First-principles data

Li₄OsTaO₇ (space group P1)
functional: r²SCAN
density: 6.36 g/cm³
energy above competing phases: 47 meV/atom
cohesive energy: 5.46 eV/atom